compound & space group & functional & result \\
\hline
BeCdSi₂P₄ & I-4 & r2SCAN & elastic stiffness constant C16 1.1 GPa \\
MgTi₂Ir₂CuGa₂ & P-4m2 & r2SCAN & elastic stiffness constant C11 287 GPa; elastic stiffness constant C12 79.9 GPa; elastic stiffness constant C13 161 GPa; elastic stiffness constant C33 195 GPa; elastic stiffness constant C44 94.5 GPa; elastic stiffness constant C66 17.6 GPa \\
Y₃GaTe₂ & Immm & r2SCAN+rVV10 & elastic stiffness constant C11 90.8 GPa; elastic stiffness constant C12 20.9 GPa; elastic stiffness constant C13 62.8 GPa; elastic stiffness constant C22 165 GPa; elastic stiffness constant C23 18.9 GPa; elastic stiffness constant C33 107 GPa \\
Y₆TeO₁₂ & R-3 & r2SCAN & elastic stiffness constant C11 251 GPa; elastic stiffness constant C12 118 GPa; elastic stiffness constant C13 95.6 GPa; elastic stiffness constant C33 266 GPa; elastic stiffness constant C44 81.5 GPa; elastic stiffness constant C14 -5.2 GPa \\